Calculated properties

DFT (LDA) gives FeRu (Cmmm, No. 65) (remark: another spin order may be lower) a total spin moment per formula unit of 3.05 μB.